{"formula": "HfZr2Ti", "sg": "I-4m2", "xc": "r²SCAN", "quadrupole coupling size (Ti) [MHz]": 3.74, "highest NQR line (Ti) [MHz]": 0.801}
{"formula": "K₄Au₆S₅", "sg": "P6̄2c", "xc": "r²SCAN+rVV10", "remark": "without LO-TO splitting", "highest zone-center phonon [cm⁻¹]": 360}
{"formula": "chromium antimonate (CrSbO₄)", "sg": "Cmmm", "case": "evaluated at temperature T = 300 K", "xc": "r²SCAN+U", "lattice thermal conductivity [W/(m K)]": 52, "isotopically pure lattice thermal conductivity [W/(m K)]": 53, "lattice thermal conductivity in 100 nm grains [W/(m K)]": 25, "lattice thermal diffusivity [mm²/s]": 19, "isochoric heat capacity [MJ/(m³ K)]": 2.71, "heat capacity weighted anharmonic linewidth percent of frequency": 0.59}
{"formula": "Ba8Pt4Sc3O18", "sg": "Pm-3m", "xc": "HSE06", "theoretical band gap [eV]": 0.00}
{"formula": "C₁₄H₁₂N₄O₄", "sg": "P1̄", "xc": "HSE06", "theoretical least direct gap [eV]": 2.55, "theoretical band gap with spin-orbit coupling [eV]": 2.48}
{"formula": "tetragonal SnO (001) on trigonal SnSe₂ (0001)", "xc": "r²SCAN+rVV10 with HSE06 band edges", "valence offset (film less substrate) [eV]": 1.22, "conduction offset (film less substrate) [eV]": 0.20}
{"formula": "BiScUO₆", "sg": "P3̄1c", "xc": "r²SCAN", "hole mass (in the ab plane) [m_e]": 2.5, "hole mass (along c) [m_e]": 0.64}
{"formula": "Nb2GaC", "sg": "R3m", "xc": "r²SCAN", "remark": "doubtful", "lattice constant c [Å]": 20.59}